[DFT-r2SCAN] hexagonal Ba3Ti3O6(BO3)2 (space group P-62m): highest frozen-ion linear electro-optic coefficient = 0.45 pm/V